1. Mo3Ta4 [No. 191]: PBEsol+DMFT electronic heat capacity coefficient γ 17.367 mJ/(mol K²)